Computed values

We ran r²SCAN on Y3Ni2Cu in P4/mmm and found that its cell volume V (6 atoms) is 118.0 Å³.

We ran r2SCAN+D4 on the titanium chloride TiCl2 in #194 and found that its cell volume V (Z = 2) is 118.5 Å³.

When the Hf-Sn compound HfSn2 in #63 is calculated with TM, the cell volume V is 262.5 Å³ and the number of formula units Z is 4.

When the cobalt silicide Co11Si5 in #221 is calculated with GGA-PBEsol, the cell volume V is 166.1 Å³ and the number of formula units Z is 1.